DFT (r2SCAN) run on ThAg2P2 (P-3m1) finished: field gradient Vzz (P) = 1.36 ×10²¹ V/m², field gradient's asymmetry (P) = 0.00
DFT (r2SCAN) run on Sc₂PS (R3̄m) finished: field gradient Vzz (S) = -0.34 ×10²¹ V/m², field gradient's asymmetry (S) = 0.00, quadrupole coupling size (S) = 0.577 MHz, highest NQR line (S) = 0.289 MHz
r2SCAN+rVV10 run on SnAg₂K₂Te₄ (Fmm2) finished: field gradient Vzz (K) = 1.35 ×10²¹ V/m², field gradient's asymmetry (K) = 0.30, quadrupole coupling size (K) = 1.96 MHz, highest NQR line (K) = 0.998 MHz, field gradient Vzz (Ag) = -3.44 ×10²¹ V/m², field gradient's asymmetry (Ag) = 0.09
DFT (r2SCAN) run on Zr3Al2 (P4/mbm) finished: field gradient Vzz (Al) = 2.05 ×10²¹ V/m², field gradient's asymmetry (Al) = 0.15, quadrupole coupling size (Al) = 7.26 MHz, highest NQR line (Al) = 2.17 MHz
DFT (r2SCAN) run on GaIn₂Ag (P4/mmm) finished: field gradient Vzz (Ga) = -0.69 ×10²¹ V/m², field gradient's asymmetry (Ga) = 0.00, quadrupole coupling size (Ga) = 2.85 MHz, highest NQR line (Ga) = 1.42 MHz
r2SCAN+rVV10 run on MnSeS (R3m) finished: field gradient Vzz (Mn) = 0.50 ×10²¹ V/m², field gradient's asymmetry (Mn) = 0.88, quadrupole coupling size (Mn) = 3.95 MHz, highest NQR line (Mn) = 1.07 MHz, field gradient Vzz (Se) = -5.45 ×10²¹ V/m², field gradient's asymmetry (Se) = 0.16
DFT (r2SCAN) run on Al₃Ag₂Ba (C2/m) finished: field gradient Vzz (Ba) = -4.46 ×10²¹ V/m², field gradient's asymmetry (Ba) = 0.43, quadrupole coupling size (Ba) = 25.4 MHz, highest NQR line (Ba) = 13.1 MHz
r2SCAN+rVV10 run on NbHPo₂ (R3m) finished: field gradient Vzz (Nb) = -2.50 ×10²¹ V/m², field gradient's asymmetry (Nb) = 0.00, quadrupole coupling size (Nb) = 19.4 MHz, highest NQR line (Nb) = 3.23 MHz, field gradient Vzz (H) = -0.42 ×10²¹ V/m², field gradient's asymmetry (H) = 0.00
DFT (r2SCAN) run on PtPd₈Ca₂Sr (R3̄m) finished: field gradient Vzz (Sr) = 5.91 ×10²¹ V/m², field gradient's asymmetry (Sr) = 0.00, quadrupole coupling size (Sr) = 43.6 MHz, highest NQR line (Sr) = 7.27 MHz, field gradient Vzz (Ca) = 0.61 ×10²¹ V/m², field gradient's asymmetry (Ca) = 0.00
r2SCAN+U run on InNiCuF₆ (P3̄1c) finished: field gradient Vzz (F) = -8.75 ×10²¹ V/m², field gradient's asymmetry (F) = 0.27
r2SCAN+U run on La2MoO5 (I4/m) finished: field gradient Vzz (La) = 7.64 ×10²¹ V/m², field gradient's asymmetry (La) = 0.21, quadrupole coupling size (La) = 38.1 MHz, highest NQR line (La) = 8.12 MHz, field gradient Vzz (Mo) = 21.9 ×10²¹ V/m², field gradient's asymmetry (Mo) = 0.00
r2SCAN+U+rVV10 run on C14H18N2Ni2O14 (P-1) finished: field gradient Vzz (N) = -7.85 ×10²¹ V/m², field gradient's asymmetry (N) = 0.42, quadrupole coupling size (N) = 3.88 MHz, highest NQR line (N) = 3.32 MHz, field gradient Vzz (Ni) = -3.79 ×10²¹ V/m², field gradient's asymmetry (Ni) = 0.09
r2SCAN+rVV10 run on C₁₂H₁₆FNO₅ (P2₁) finished: field gradient Vzz (N) = -9.73 ×10²¹ V/m², field gradient's asymmetry (N) = 0.32, quadrupole coupling size (N) = 4.81 MHz, highest NQR line (N) = 3.99 MHz, field gradient Vzz (F) = 27.2 ×10²¹ V/m², field gradient's asymmetry (F) = 0.17
DFT (r2SCAN) run on InZn₇Cu₅ (Imm2) finished: field gradient Vzz (In) = -1.26 ×10²¹ V/m², field gradient's asymmetry (In) = 0.36, quadrupole coupling size (In) = 23.4 MHz, highest NQR line (In) = 3.87 MHz
DFT (r2SCAN) run on GaAu₁₄Ge (Amm2) finished: field gradient Vzz (Ga) = -1.94 ×10²¹ V/m², field gradient's asymmetry (Ga) = 0.12, quadrupole coupling size (Ga) = 8.01 MHz, highest NQR line (Ga) = 4.01 MHz, field gradient Vzz (Ge) = 1.76 ×10²¹ V/m², field gradient's asymmetry (Ge) = 0.14
r2SCAN+rVV10 run on C₃H₁₁IN₂ (P2₁/c) finished: field gradient Vzz (I) = 4.72 ×10²¹ V/m², field gradient's asymmetry (I) = 0.90, quadrupole coupling size (I) = 78.6 MHz, highest NQR line (I) = 21.1 MHz
r2SCAN+rVV10 run on HfPoS (P3m1) finished: field gradient Vzz (Hf) = -1.45 ×10²¹ V/m², field gradient's asymmetry (Hf) = 0.00, quadrupole coupling size (Hf) = 118 MHz, highest NQR line (Hf) = 25.3 MHz, field gradient Vzz (Po) = -17.0 ×10²¹ V/m², field gradient's asymmetry (Po) = 0.00
DFT (r2SCAN) run on Zn₅Pd₇Y (Imm2) finished: field gradient Vzz (Y) = 1.66 ×10²¹ V/m², field gradient's asymmetry (Y) = 0.47
DFT (r2SCAN) run on BiInNi₂Hf₂ (I4̄2d) finished: field gradient Vzz (Bi) = 7.35 ×10²¹ V/m², field gradient's asymmetry (Bi) = 0.00, quadrupole coupling size (Bi) = 75.0 MHz, highest NQR line (Bi) = 12.5 MHz
DFT (r2SCAN) run on ZrRbFr₂OF₅ (I4mm) finished: field gradient Vzz (Fr) = 9.24 ×10²¹ V/m², field gradient's asymmetry (Fr) = 0.91, field gradient Vzz (Rb) = -2.38 ×10²¹ V/m², field gradient's asymmetry (Rb) = 0.00, quadrupole coupling size (Rb) = 7.69 MHz, highest NQR line (Rb) = 3.85 MHz
r2SCAN+U run on double perovskite Ti₂FeCaO₆ finished: field gradient Vzz (Ca) = 3.93 ×10²¹ V/m², field gradient's asymmetry (Ca) = 0.42, quadrupole coupling size (Ca) = 3.88 MHz, highest NQR line (Ca) = 0.816 MHz, field gradient Vzz (Ti) = -2.47 ×10²¹ V/m², field gradient's asymmetry (Ti) = 0.58
DFT (r2SCAN) run on NaAg2AcF8 (I422) finished: field gradient Vzz (Ac) = 16.0 ×10²¹ V/m², field gradient's asymmetry (Ac) = 0.00, field gradient Vzz (F) = 9.45 ×10²¹ V/m², field gradient's asymmetry (F) = 0.10
DFT (r2SCAN) run on Y3MnGaS7 (P63) finished: field gradient Vzz (Ga) = -0.57 ×10²¹ V/m², field gradient's asymmetry (Ga) = 0.00, quadrupole coupling size (Ga) = 2.37 MHz, highest NQR line (Ga) = 1.19 MHz
DFT (r2SCAN) run on GaZn₄Pt₅ (P4/mmm) finished: field gradient Vzz (Ga) = -4.23 ×10²¹ V/m², field gradient's asymmetry (Ga) = 0.00, quadrupole coupling size (Ga) = 17.5 MHz, highest NQR line (Ga) = 8.75 MHz